r²SCAN predicts that K<sub>2</sub>LiZnF<sub>6</sub> [Fm-3m] has a magnetic moment per formula unit of 1.0 μB.